Simulation summary

BiPbScSe₄ (P2/m) / derived from perturbation theory for the dielectric response (r2SCAN) / maximum refractive index n over all polarization directions: 3.78 / average Pb BEC: 5.41 e